At the HSE06 level, ZrSc3Mg2 (P4/mmm) shows a volume of the conventional unit cell of 142.5 Å³, a number of atoms in the cell of 6 and a volume per atom of 23.75 Å³.
At the PBEsol level, Si2MoWO10 (P-1) shows a volume of the conventional unit cell of 179.0 Å³, a number of formula units Z of 1 and a volume per atom of 12.79 Å³.
According to SevenNet-l3i5 (machine-learned potential), AlRuTi2 (P4/mmm) has a conventional cell volume of 60.98 Å³ and a number of atoms in the cell of 4.
At the MACE-MPA-0 (machine-learned potential) level, Cr2MoNbC2 (P4mm) shows a unit-cell volume (Z = 1) of 68.03 Å³.
According to LDA, Ga3AlP4 (P-43m) has a volume of the unit cell of 160.6 Å³ and a number of formula units Z of 1.
According to vdW-DF-cx, Ta3WC4 (Pmmm) has a conventional cell volume of 86.91 Å³, a number of formula units Z of 1 and a volume per atom of 10.86 Å³.
At the r2SCAN level, CdS (P3m1) shows a volume of the conventional unit cell (16 atoms) of 406.3 Å³.
According to HSE06, ScSr2SbO6 (C2/m) has a unit cell volume (20 atoms) of 259.4 Å³.